orthorhombic calcium orthoplumbate [Pbam, no. 55]
functional: r2SCAN meta-GGA
remark: without LO-TO splitting
top zone-centre optical mode: 560 cm⁻¹

cubic Al6Cd4O12Se [I-43m, no. 217]
functional: r²SCAN + spin-orbit coupling
r2SCAN+SOC band gap: 3.18 eV

rhombohedral In2Zn3O6 [R3m, no. 160], +1.5% (0001) biaxial strain
functional: DFT (PBEsol)
lowest zone-center optical phonon frequency (negative if imaginary): 53.70 cm⁻¹

Fm-3m Pt(100) on P4/mmm CoPt(100), fit 3
functional: r²SCAN+rVV10
work of separation W_sep: 4.58 J/m2
minimum distance across the interface d_min: 2.50 Å
contact potential difference (CPD): 1.37 eV

trigonal Bi2CaO6 [P-31m, no. 162]
functional: RPA@r²SCAN
E_f: -1.5 eV per atom

antifluorite disodium selenide
functional: r²SCAN+rVV10
electron effective mass m*: 0.27 m0

orthorhombic Sn3Zn2La2 [Cmcm, no. 63]
functional: r2SCAN meta-GGA
volume: 26 Å3/atom

rhombohedral sodium zirconium chloride [R-3, no. 148]
functional: r²SCAN+D3(BJ)
lattice parameter along the a axis: 6.799 Å
length of lattice vector c: 17.26 Å
crystal density: 2.523 g/cm^3
mean distance to the closest neighbouring atom: 2.545 Å
average spacing between neighboring layers: 5.753 Å
experimental value: Na2ZrCl6 (P-3m1): density = 2.43 g/cm³ (298 K)

orthorhombic Pb6S2Te3Se [Amm2, no. 38]
functional: TPSS
remark: doubtful: it includes the strain energy of another functional's geometry
E_f: -0.4 eV per atom

monoclinic GaAg5 [C2/m, no. 12]
functional: r2SCAN meta-GGA
reflectance at 450 nm: 74 %
reflectance at 550 nm: 78 %
reflectance at 633 nm: 81 %
reflectance at 650 nm: 82 %

ScWN3 [Pmc21]
functional: HISS
computed minimum direct energy gap: 3.429 eV

Cu2ZnSnSeTe3 [Cm]
functional: r2SCAN meta-GGA
remark: without LO-TO splitting
top zone-centre optical mode: 203 cm⁻¹

orthorhombic BeNaN [Cmce, no. 64]
functional: r2SCAN meta-GGA
distance to the convex hull: 0.0 meV/atom
atomization energy per atom: 3.97 eV per atom
crystal density: 2.36 g/cm^3

tetragonal Mo6Ta [I4/mmm, no. 139]
functional: r2SCAN meta-GGA
L* value: 82
CIE 1976 a* coordinate: 1
CIELAB b*: 1
C*: 2

Cs4YNp3S8 [R-3m]
functional: r²SCAN+rVV10
distance to the convex hull: 0.0 meV/atom
atomization energy per atom: 4.92 eV per atom
crystal density: 5.50 g/cm^3
energy of formation including the spin-orbit interaction: -1.950 eV per atom

triclinic C12H14CdN4O6 [P-1, no. 2]
functional: r²SCAN+rVV10
nearest-neighbour bond length d(O–H): 0.99 Å
nearest-neighbour bond length d(C–H): 1.08 Å
nearest-neighbour bond length d(C–O): 1.25 Å
nearest-neighbour bond length d(C–N): 1.32 Å
nearest-neighbour bond length d(Cd–O): 2.25 Å